Computed values

[DFT (r2SCAN)] Y4AgAu3Te2 in Imm2, no. 44: ΔE_f = -0.98 eV/atom
[MACE-MPA-0 (machine-learned potential)] ZrMnGe in I4/mmm: ΔE_f = -0.58 eV/atom